DFT results

| Formula | Method | Remark | Result | experiment |
|---|---|---|---|---|
| monoclinic Pt5Se4(001)/cubic RuSi(110) | r2SCAN+rVV10 with HSE06 band edges | this method failed a lab check: a barrier's change between two metals on one substrate | Ec − EF at the interface 0.40 eV; EF − Ev at the interface 0.29 eV | - |
| tetragonal TiAl(110)/orthorhombic RuP2(101) | r2SCAN+rVV10 with HSE06 band edges | this method failed a lab check: a barrier's change between two metals on one substrate | Ec − EF at the interface 0.27 eV; EF − Ev at the interface 0.78 eV | - |
| cubic YB12(110)/cubic La2Zr2O7(110) | r2SCAN+rVV10 with HSE06 band edges | this method failed a lab check: a barrier's change between two metals on one substrate | Ec − EF at the interface 2.20 eV; EF − Ev at the interface 3.34 eV | - |
| Cmcm CrB(010) on P63/m AcBr3(10-11) | r2SCAN+rVV10 with HSE06 band edges | this method failed a lab check: a barrier's change between two metals on one substrate | Ec − EF at the interface 1.62 eV; EF − Ev at the interface 3.31 eV | - |
| tetragonal CuAl2(110)/hexagonal MoTe2(0001) | r2SCAN+rVV10 with HSE06 band edges | this method failed a lab check: a barrier's change between two metals on one substrate | Ec − EF at the interface 0.29 eV; EF − Ev at the interface 0.92 eV | - |
| CaGe on In2AsP(110) | r2SCAN with HSE06 band edges | this method failed its lab check | Ec − EF at the interface -0.29 eV; EF − Ev at the interface 1.04 eV | - |
| Co(0001) on PbWO4(101) (scheelite structure) | r2SCAN+rVV10 with HSE06 band edges | - | Ec − EF at the interface 1.92 eV | - |
| amorphous Ga0.5Si0.5O1.5N0.17 on 4H-SiC | r2SCAN with hybrid band edges | a learned potential made the glass; this method failed a lab check: barrier for electrons | CBO (insulator relative to the semiconductor) 0.661 eV | - |
| P63/mmc C(0001) on C2/m MgV2O6(001) | r2SCAN+rVV10 with HSE06 band edges | this method failed a lab check: a barrier's change between two metals on one substrate | Ec − EF at the interface 0.661 eV; EF − Ev at the interface 3.32 eV | - |
| SiGe(110) contacted by YSb | r2SCAN with HSE06 band edges | this method failed a lab check: a barrier's change between two nitrides or other such compounds on Si or Ge | Ec − EF at the interface 0.819 eV; EF − Ev at the interface 0.216 eV | - |
| AlGaN2(10-10) contacted by V3Si | r2SCAN with HSE06 band edges | this method failed its lab check | Ec − EF at the interface 1.63 eV; EF − Ev at the interface 2.56 eV | - |
| GaAs(100) contacted by Dy | r2SCAN with HSE06 band edges | this method failed a lab check: a barrier's change between two contacts on one III–V crystal; this method failed a lab check: a barrier's change between two nitrides or other such compounds on Si or Ge; 4f levels left out | Ec − EF at the interface 0.28 eV; EF − Ev at the interface 0.94 eV | Dy on GaAs: Schottky barrier for electrons 0.85 eV (single crystal, (100) face, n-type, I-V) |
| hexagonal Ti3Al(10-10)/hexagonal MoTe2(0001) | r2SCAN+rVV10 with HSE06 band edges | this method failed a lab check: a barrier's change between two metals on one substrate | Ec − EF at the interface 0.43 eV; EF − Ev at the interface 0.78 eV | - |
| CuZn(110) on Ti-ended CaTiO3(010) (orthorhombic perovskite structure) | r2SCAN+rVV10 with HSE06 band edges | - | Ec − EF at the interface 0.43 eV | - |
| tetragonal TaAs(101)/tetragonal BaTe2(101), lattice match 4 | r2SCAN+rVV10 with HSE06 band edges | this method failed a lab check: a barrier's change between two metals on one substrate | Ec − EF at the interface 0.909 eV; EF − Ev at the interface 0.171 eV | - |
| Ga2AsP(001) contacted by V2C | r2SCAN with HSE06 band edges | this method failed its lab check | Ec − EF at the interface 1.10 eV; EF − Ev at the interface 0.71 eV | - |